crystal, symmetry, method, result
La2Au3Cu, Pmm2, DFT (PBEsol), conventional cell volume 135.7 Å³; number of formula units Z 1
D024 ZrPd3, P6_3/mmc, "PET-OMat (a learned potential that was trained on PBE), at its own relaxed structure and not DFT's", conventional cell volume 261.3 Å³; number of atoms in the cell 16
UCoNi, Imma, r2SCAN meta-GGA, cell volume (12 atoms) 168.8 Å³; volume per atom 14.07 Å³
Ta2Pd18In3Ga, I4/mmm, r2SCAN meta-GGA, unit-cell volume 742.6 Å³; number of formula units Z 2
WPN3, R3m, r2SCAN+rVV10, unit-cell volume (hexagonal axes) 152.6 Å³; number of formula units Z 3
In4Te2SeS, Cm, r2SCAN+D3(BJ), unit cell volume 510.7 Å³; number of atoms in the cell 16
Ni4TiGeO8, F-43m, r2SCAN+U, volume of the conventional unit cell 571.2 Å³; number of atoms in the cell 56
CaIr2SiP, I4mm, DFT-LDA, volume of the conventional unit cell (Z = 2) 155.9 Å³
BaCuSe2, P4/nmm, r2SCAN+rVV10, cell volume V (8 atoms) 200.8 Å³
β-Ga2Se3, -, r2SCANh, volume of the conventional unit cell 501.8 Å³; number of formula units Z 4; volume per atom 25.09 Å³
Ta3Nb3CN2, P3m1, r2SCAN meta-GGA, unit cell volume (Z = 1) 123.0 Å³
CdHg2Be2Te5, R3m, DFT (PBEsol), "volume of the unit cell (hexagonal axes, 30 atoms) 877.5 Å³"